Formula & Symmetry & System & Method & Result \\
\hline
Bi1 Se2 Ti1 & No. 166 & start: r²SCAN & G0W0 from r2SCAN & hot-electron lifetime at 2 eV (G0W0) 2.2 fs; electron inelastic mean free path λ at 2 eV in the G0W0 approximation 0.9 nm; G0W0 hole lifetime at 2 eV 9.2 fs; inelastic mean free path (IMFP) of 2 eV holes from G₀W₀ 5.9 nm; electron inelastic mean free path λ at 5 eV in the G0W0 approximation 0.9 nm \\
Cr3Si-type Mo$_3$Pt & - & - & G0W0 from r2SCAN & hot-electron lifetime at 2 eV (G0W0) 7.0 fs; electron inelastic mean free path λ at 2 eV in the G0W0 approximation 2.58 nm; electron inelastic mean free path λ at 5 eV in the G0W0 approximation 1.0 nm; G0W0 hole lifetime at 2 eV 6.1 fs; inelastic mean free path (IMFP) of 2 eV holes from G₀W₀ 2.0 nm \\
Hf3 N4 Y1 & No. 166 & start: r²SCAN & G0W0 from r2SCAN & hot-electron lifetime at 2 eV (G0W0) 6.8 fs; electron inelastic mean free path λ at 2 eV in the G0W0 approximation 6.3 nm; G0W0 hole lifetime at 2 eV 6.2 fs; inelastic mean free path (IMFP) of 2 eV holes from G₀W₀ 5.2 nm; electron inelastic mean free path λ at 5 eV in the G0W0 approximation 1.1 nm \\
Au3In2 & P-3m1 & - & G0W0 from r2SCAN & hot-electron lifetime at 2 eV (G0W0) 14.9 fs; electron inelastic mean free path λ at 2 eV in the G0W0 approximation 16.8 nm; electron inelastic mean free path λ at 5 eV in the G0W0 approximation 3.24 nm; G0W0 hole lifetime at 2 eV 16.2 fs; inelastic mean free path (IMFP) of 2 eV holes from G₀W₀ 17.0 nm \\
WC-type hafnium monosulfide & No. 187 & - & G0W0 from r2SCAN & hot-electron lifetime at 2 eV (G0W0) 14.0 fs; electron inelastic mean free path λ at 2 eV in the G0W0 approximation 8.9 nm; electron inelastic mean free path λ at 5 eV in the G0W0 approximation 1.1 nm; G0W0 hole lifetime at 2 eV 11.2 fs; inelastic mean free path (IMFP) of 2 eV holes from G₀W₀ 4.8 nm \\
S1 Sb3 Y4 & No. 166 & start: r²SCAN & G0W0 from r2SCAN & hot-electron lifetime at 2 eV (G0W0) 6.2 fs; electron inelastic mean free path λ at 2 eV in the G0W0 approximation 2.7 nm; G0W0 hole lifetime at 2 eV 12.9 fs; inelastic mean free path (IMFP) of 2 eV holes from G₀W₀ 3.9 nm; electron inelastic mean free path λ at 5 eV in the G0W0 approximation 1.0 nm \\
ScZrTe3 & R3m & start: r²SCAN & G0W0 from r2SCAN & hot-electron lifetime at 2 eV (G0W0) 2.5 fs; electron inelastic mean free path λ at 2 eV in the G0W0 approximation 0.3 nm; G0W0 hole lifetime at 2 eV 8.7 fs; inelastic mean free path (IMFP) of 2 eV holes from G₀W₀ 2.2 nm; electron inelastic mean free path λ at 5 eV in the G0W0 approximation 0.9 nm \\
MoNCl & Pmmn & start: r²SCAN & G0W0 from r2SCAN & hot-electron lifetime at 2 eV (G0W0) 3.6 fs; electron inelastic mean free path λ at 2 eV in the G0W0 approximation 0.9 nm; G0W0 hole lifetime at 2 eV 7.2 fs; inelastic mean free path (IMFP) of 2 eV holes from G₀W₀ 1.2 nm; electron inelastic mean free path λ at 5 eV in the G0W0 approximation 0.6 nm \\
Be1 Hf1 Si1 & No. 109 & - & G0W0 from r2SCAN & hot-electron lifetime at 2 eV (G0W0) 24.9 fs; electron inelastic mean free path λ at 2 eV in the G0W0 approximation 15.3 nm; electron inelastic mean free path λ at 5 eV in the G0W0 approximation 1.4 nm; G0W0 hole lifetime at 2 eV 25.0 fs; inelastic mean free path (IMFP) of 2 eV holes from G₀W₀ 11.1 nm \\